{"formula": "C8H12N2S4", "sg": "#14", "xc": "r2SCAN+rVV10", "C 2p orbital occupancy per atom": 2.8, "occupied C 2p band center relative to the valence band maximum [eV]": -5.22, "H 1s orbital occupancy per atom": 0.7, "occupied H 1s band center relative to the valence band maximum [eV]": -5.51, "N 2p orbital occupancy per atom": 3.6, "occupied N 2p band center relative to the valence band maximum [eV]": -3.25}
{"formula": "C2 Ta1 V2", "sg": "#166", "xc": "r²SCAN", "modulus of elasticity in shear [GPa]": 136, "Young's modulus [GPa]": 347, "Poisson ratio (ν)": 0.27, "density [g cm⁻³]": 9.21, "hydrostatic bulk modulus [GPa]": 252, "universal anisotropy factor AU": 0.66}